## Ba4InGe in P-1, triclinic
r2SCAN results
spin polarization at the Fermi level: 92 %

## La4InSi3 in Pmm2, orthorhombic
r2SCAN results
spin polarization at the Fermi level: 11 %